DFT results

Compound & Space group & Functional & ρλ perpendicular to the c-axis [10⁻¹⁶ Ω m²] & Bulk resistivity × MFP, c direction [10⁻¹⁶ Ω m²] \\
\hline
PtCdAg2 & P-6m2 & SOGGA & 8.258 & 16.68 \\
AgCdScY & P4mm & r²SCAN & 11.92 & 24.59 \\